We ran r2SCAN+D3(BJ)+SOC on Ge₂Si₅C(010) surface (Cm, No. 8) (5.5 Å film) (remark: doubtful: the cells may differ in a second way, such as a distortion that only some of them made, so their differences needn't come from the stated change) and found that its surface electron affinity χ is 4.76 eV.
When TlCdCrF₆ (Imma, No. 74) is calculated with r2SCAN+U, the spacing between the uppermost valence band and the next one of like spin is 0.27 eV.
When TiV₅Cr₆ (Immm, No. 71) is calculated with DFT-r2SCAN, the maximum ρλ over the transport axes is 11.4 ×10⁻¹⁶ Ω m² and the current spin polarization is -3 %.
We ran r2SCAN+rVV10 on the Cr(110)–YTaO₄(010) (M′-fergusonite structure) interface (remark: this method failed a lab check: a work of adhesion's change between two substrates) and found that its work of separation is 1.57 J m-2, its W_ad (capped at 2γ_metal) is 1.57 J m-2 and its contact angle (CA) is 120 degrees.
When Sr3Ta2MoO9 (P-3m1) is calculated with DFT-HSE06, the calculated energy gap for one spin direction is 2.04 eV.
When a neutral Vac_{O} center in Ca₂BiO₄ (Fd3̄m, No. 227) (56-atom cell) is calculated with DFT-r2SCAN, the average nearest-neighbor outward relaxation at the defect site is 0.145 Å and the maximum displacement of a host atom from its unrelaxed position is 0.237 Å.
We ran r2SCAN+rVV10 on P-6m2 MoP(10-10) on Fd-3m C(100) and found that its minimum interfacial distance is 1.79 Å and its interface dipole potential is 0.03 eV.
In experiments on CdGeP2 (I-42d), the electronic permittivity is 9.85 (chalcopyrite). We ran DFT-HSE06 on CdGeP₂ chalcopyrite (on the r2SCAN structure) (remark: on the structure from r²SCAN) and found that its high-frequency relative permittivity is 9.86.